First-principles data

At the r2SCAN+rVV10 level, trigonal Ta2BSe2 [P-3m1, trigonal] shows a total magnetic moment per atom of 0.00 Bohr magnetons per atom.
According to HSE06 hybrid DFT, LiSbO3 [R3c] has a total magnetic moment per atom of 0.00 Bohr magnetons per atom.
At the r2SCAN meta-GGA level, KInSiS4 [I-4] shows a total magnetic moment per atom of 0.00 Bohr magnetons per atom.
At the r2SCAN meta-GGA level, trigonal Cs2LiAlF6 [P-3m1, trigonal] shows a total magnetic moment per atom of 0.00 Bohr magnetons per atom.